compound  space group  case  functional  remark  result
Be2SnGeP4  I-4, tetragonal  -  r2SCAN  -  electron Fröhlich parameter αe 0.164; e⁻ polaron binding energy 7.2 meV; e⁻ polaron eff. mass 0.37 m_0; hole polaron coupling constant (Froehlich alpha) 0.156; E_bind of the hole polaron 6.9 meV; h⁺ polaron eff. mass 0.32 m_0
BaCo3O6  C2/m, monoclinic  -  r2SCAN+U  -  Vzz(Ba) -27.1 ×10²¹ V/m²; Ba-site field-gradient asymmetry parameter 0.10; abs(CQ) for Ba 155 MHz; highest ν_NQR(Ba) 77.6 MHz
RbPtO6Cl  P312, trigonal  +0.5% uniaxial strain along [0001]  r2SCAN  -  lowest optical phonon frequency at Γ (imaginary shown as negative) 65.14 cm-1; ⟨ε∞⟩ 4.225; orientationally averaged refractive index in the long-wavelength limit 2.055; double refraction (ne − no) -0.671
CaCuF5  P21/c, monoclinic  -  r2SCAN  -  E_hull 9 meV per atom; atomisation energy per atom 4.24 eV atom⁻¹; calculated density 3.50 g cm⁻³
orthorhombic Gd2Mo3O12  -  -  r2SCAN  -  average on-site IFC (Gd) 201 N/m; average on-site IFC (Mo) 986 N/m; average on-site IFC (O) 256 N/m
Nb2S3  P21/m  -  r2SCAN  -  shear modulus G 49 GPa; Young's modulus E 124 GPa
Y6Ga2Al  P-62m, hexagonal  (10-10) slab, 6.7 Å film  HSE06  doubtful: it includes the strain energy of another functional's geometry  E_surf 1.06 J/m^2
NaLiFe2Si4O12  C2, monoclinic  -  HSE06  -  calculated energy band gap 4.03 eV
PdCl5  P-1  -  r2SCAN+rVV10 shifted to the HSE06 gap  -  calculated onset energy in excess of the band gap Eg 0.22 eV; direct-transition absorption onset at α = 10 × 10⁴ cm⁻¹ 1.96 eV; 589 nm absorption coefficient due to k-conserving transitions 26 per μm; ideal PCE at 0.5 μm absorber thickness (direct transitions only) 22.4 %
Sr3Pt2Au2Ge4  Immm, orthorhombic  -  r2SCAN  -  ρλ along the worst axis 69.8 ×10⁻¹⁶ Ω m²
C13H14BrNO4  C2, monoclinic  -  r2SCAN+rVV10  -  mean atoms-in-molecules (AIM) basin volume for C 9.4 Å³; mean atoms-in-molecules (AIM) basin volume for H 6.1 Å³; mean atoms-in-molecules (AIM) basin volume for O 17.0 Å³; mean atoms-in-molecules (AIM) basin volume for N 7.2 Å³; mean atoms-in-molecules (AIM) basin volume for Br 37.2 Å³
Lu3CuO6  P-1, triclinic  at 300 K  r2SCAN  -  50% quantile of the κL-weighted phonon frequency distribution for a 100 nm grain size 88 cm-1; 90% quantile of the κL-weighted phonon frequency distribution for a 100 nm grain size 324 cm-1
ScNiAl  Pnma, orthorhombic  -  r2SCAN  -  Vzz(Sc) 2.21 ×10²¹ V/m²; Sc-site field-gradient asymmetry parameter 0.24; abs(CQ) for Sc 11.8 MHz; highest ν_NQR(Sc) 2.51 MHz; Vzz(Ni) 5.64 ×10²¹ V/m²; Ni-site field-gradient asymmetry parameter 0.98
33R-SiC  -  at 600 K  r2SCAN  -  3rd-order/2nd-order force ratio in percent for thermal displacements with classical statistics 14; 4ph percentage of the scattering rate of heat-carrying modes 3; 100 × κC/(κP + κC) 2
YNi4Si  Cmmm, orthorhombic  -  MACE-MPA-0 (machine-learned potential)  -  average volume per atom 13.7 Å3/atom
WRe3  P-6m2, hexagonal  (10-10) slab  r2SCAN  -  E_surf 2.93 J/m^2
Ca2PtZn2  C2/m, monoclinic  -  r2SCAN  -  Ca 3d partial density of states at the Fermi level per eV per Ca atom 0.50; Pt 5d partial density of states at the Fermi level per eV per Pt atom 0.16; Zn 3d partial density of states at the Fermi level per eV per Zn atom 0.006
TiVO4  P21/c, monoclinic  -  r2SCAN+U  -  average volume per atom 10.7 Å3/atom
Na4BrCl3  Pm-3m  -  r2SCAN  -  average volume per atom 23.2 Å3/atom
Sc2MnSi2  P4/mbm, tetragonal  -  r2SCAN  -  K0 98 GPa
ordered RuGe0.25Si0.75  R3, rhombohedral  -  r2SCAN  -  lowest optical phonon frequency at Γ (imaginary shown as negative) 153.2 cm-1; mean phonon thermal conductivity κph at a temperature of 300 K 12.33 W m-1 K-1; in-plane (⊥ c) lattice thermal conductivity at room temperature 12.04 W m-1 K-1; lattice contribution to the c-axis thermal conductivity at room temperature 12.92 W m-1 K-1; κl,avg (300 K, no isotope scattering) 12.75 W m-1 K-1
HfZrMoCu  F-43m  -  r2SCAN  -  interband imaginary permittivity ε″ at 3 eV 14; interband imaginary permittivity ε″ at 5 eV 7.5
La2Sn2O7 pyrochlore  -  -  r2SCAN  -  La-projected mean phonon frequency 137 cm-1; Sn-projected mean phonon frequency 210 cm-1; O-projected mean phonon frequency 410 cm-1
LaAuZn2Sn  Imm2, orthorhombic  -  r2SCAN  -  mean density of states in a window of roughly ±0.2 eV centred on EF 0.342 states/eV per atom; direction-averaged Drude plasma frequency 5.034 eV; mean ρ0 × λ over crystal directions 15.85 10⁻¹⁶ Ω m²